Calculated properties

## HgO<sub>12</sub>Pu<sub>3</sub>Tl<sub>2</sub> (P-1, No. 2)
r2SCAN+U results
average Tl Bader charge: 0.86 e
average Hg Bader charge: 1.09 e
average Pu Bader charge: 2.78 e
average O Bader charge: -0.93 e

## AlGa<sub>2</sub>YZn (I-4m2, No. 119)
r2SCAN results
average Y Bader charge: 1.61 e
average Zn Bader charge: -0.22 e
average Ga Bader charge: -1.35 e
average Al Bader charge: 1.30 e

## Ba<sub>6</sub>NPt<sub>2</sub> (P2<sub>1</sub>/c, No. 14)
r2SCAN results
average Ba Bader charge: 0.96 e
average Pt Bader charge: -1.97 e
average N Bader charge: -1.83 e

## AuLaPt<sub>2</sub>Si (P4/nmm, No. 129)
r2SCAN results
average La Bader charge: 1.72 e
average Pt Bader charge: -1.29 e
average Au Bader charge: -0.37 e
average Si Bader charge: 1.23 e

## ordered GeSe<sub>0.75</sub>S<sub>0.25</sub> (P-1, No. 2)
r2SCAN+rVV10 results
average Ge Bader charge: 0.73 e
average Se Bader charge: -0.68 e
average S Bader charge: -0.86 e

## C<sub>16</sub>H<sub>18</sub>BrNO<sub>4</sub> (P2<sub>1</sub>, No. 4)
r2SCAN+rVV10 results
average C Bader charge: 0.14 e
average H Bader charge: 0.06 e
average O Bader charge: -0.85 e
average N Bader charge: 0.36 e
average Br Bader charge: -0.12 e

## Nb2P4O15 (P21)
r2SCAN results
average Nb Bader charge: 2.89 e
average P Bader charge: 3.92 e
average O Bader charge: -1.43 e

## multilayer C<sub>2</sub>Ti<sub>3</sub> MXene
r2SCAN results
average Ti Bader charge: 1.34 e
average C Bader charge: -2.01 e

## As<sub>4</sub>Ca<sub>2</sub>Pd<sub>3</sub>Rh (P-4m2, No. 115)
r2SCAN results
average Ca Bader charge: 1.46 e
average Rh Bader charge: -0.36 e
average Pd Bader charge: -0.45 e
average As Bader charge: -0.30 e

## C26H34Cl2N6O4 (P-1)
r2SCAN+rVV10 results
average C Bader charge: 0.18 e
average H Bader charge: 0.28 e
average O Bader charge: -1.25 e
average N Bader charge: -1.26 e
average Cl Bader charge: -0.77 e

## N<sub>3</sub>Nb<sub>2</sub>S<sub>3</sub>Sc<sub>4</sub> (C2/c, No. 15)
r2SCAN results
average Sc Bader charge: 1.71 e
average Nb Bader charge: 1.42 e
average N Bader charge: -1.87 e
average S Bader charge: -1.36 e

## C7H5F2NO2 (P212121)
r2SCAN+rVV10 results
average C Bader charge: 0.38 e
average H Bader charge: 0.30 e
average O Bader charge: -1.01 e
average N Bader charge: -0.75 e
average F Bader charge: -0.69 e

## Ba<sub>4</sub>Nb<sub>3</sub>O<sub>12</sub>Sr (Im-3m, No. 229)
r2SCAN results
average Ba Bader charge: 1.60 e
average Sr Bader charge: 1.54 e
average Nb Bader charge: 2.71 e
average O Bader charge: -1.34 e

## As<sub>2</sub>IrSi<sub>3</sub> (P1, No. 1)
r2SCAN results
average Ir Bader charge: -1.23 e
average Si Bader charge: 1.05 e
average As Bader charge: -0.96 e

## NiP2O6 (C2/c)
r2SCAN+U results
average Ni Bader charge: 1.46 e
average P Bader charge: 3.89 e
average O Bader charge: -1.54 e

## GaIrSe<sub>3</sub> (Pnma, No. 62)
r2SCAN results
average Ga Bader charge: 1.03 e
average Ir Bader charge: 0.29 e
average Se Bader charge: -0.44 e

## K2EuO3 (C2/c)
r2SCAN results
average K Bader charge: 0.81 e
average Eu Bader charge: 2.05 e
average O Bader charge: -1.23 e

## Br<sub>15</sub>La<sub>10</sub>Tc<sub>2</sub> (P-1, No. 2)
r2SCAN+rVV10 results
average La Bader charge: 1.52 e
average Tc Bader charge: -2.01 e
average Br Bader charge: -0.74 e

## C<sub>16</sub>H<sub>22</sub>Br<sub>2</sub>N<sub>2</sub> (P-1, No. 2)
r2SCAN+rVV10 results
average C Bader charge: 0.16 e
average H Bader charge: 0.08 e
average N Bader charge: -1.34 e
average Br Bader charge: -0.76 e

## Ba<sub>3</sub>CuPd (P2<sub>1</sub>/m, No. 11)
r2SCAN results
average Ba Bader charge: 0.90 e
average Pd Bader charge: -1.77 e
average Cu Bader charge: -0.94 e

## Br<sub>3</sub>LiMg (C2/m, No. 12)
r2SCAN+rVV10 results
average Li Bader charge: 0.91 e
average Mg Bader charge: 1.72 e
average Br Bader charge: -0.88 e

## Cu<sub>2</sub>Ga<sub>2</sub>STe<sub>3</sub> (C2, No. 5)
r2SCAN+rVV10 results
average Cu Bader charge: 0.30 e
average Ga Bader charge: 0.82 e
average Te Bader charge: -0.45 e
average S Bader charge: -0.89 e

## Cr<sub>2</sub>Mn<sub>7</sub>Zr<sub>3</sub> (R-3m, No. 166)
r2SCAN results
average Zr Bader charge: 1.27 e
average Cr Bader charge: -0.17 e
average Mn Bader charge: -0.49 e

## NpO<sub>5</sub>Pu (C2/c, No. 15)
r2SCAN+U results
average Np Bader charge: 2.73 e
average Pu Bader charge: 2.62 e
average O Bader charge: -1.07 e

## BeBi<sub>2</sub>Fr<sub>4</sub> (R-3m, No. 166)
r2SCAN+rVV10 results
average Fr Bader charge: 0.67 e
average Be Bader charge: 1.26 e
average Bi Bader charge: -1.97 e

## GeNb<sub>3</sub>S<sub>6</sub> (P6<sub>3</sub>/mcm, No. 193)
r2SCAN results
average Ge Bader charge: 0.98 e
average Nb Bader charge: 1.59 e
average S Bader charge: -0.96 e

## B<sub>2</sub>Mn<sub>3</sub>Y (P6/mmm, No. 191)
r2SCAN results
average Y Bader charge: 1.58 e
average Mn Bader charge: 0.21 e
average B Bader charge: -1.10 e

## LaCoGaN (P4/nmm)
r2SCAN results
average La Bader charge: 1.75 e
average Co Bader charge: -0.27 e
average Ga Bader charge: 0.09 e
average N Bader charge: -1.57 e

## Br<sub>5</sub>CuMn (C2/c, No. 15)
r2SCAN+U+rVV10 results
average Cu Bader charge: 0.80 e
average Mn Bader charge: 1.42 e
average Br Bader charge: -0.44 e

## Ag<sub>5</sub>Au<sub>2</sub>Ga<sub>2</sub> (C2/m, No. 12)
r2SCAN results
average Ag Bader charge: 0.03 e
average Au Bader charge: -0.56 e
average Ga Bader charge: 0.47 e

## Au<sub>6</sub>Cu<sub>5</sub>Zn (Immm, No. 71)
r2SCAN results
average Cu Bader charge: 0.36 e
average Au Bader charge: -0.41 e
average Zn Bader charge: 0.65 e

## Li3Nd2(BO3)3 (P21/c)
r2SCAN results
average Li Bader charge: 0.90 e
average Nd Bader charge: 2.29 e
average B Bader charge: 2.40 e
average O Bader charge: -1.61 e